Computed values

Within Boltzmann equation in PET-OMat, on a structure that the potential relaxed and DFT didn't, Gd3YO6 [Ia-3] (temperature: 300) is found to have a mode-averaged relative phonon linewidth ⟨Γ/ω⟩ (MLFF + BTE, 300 K) of 1.93 % and a τ_4ph⁻¹/τ_tot⁻¹ for heat-carrying phonons at room temperature (machine-learned potential, Boltzmann equation) of 2.9 %.